Calculations on Pd₄Sr₂As₃ in #119 (biaxially strained by +1% in the (001) plane) with r²SCAN yield a volume of 21.1 Å³/atom.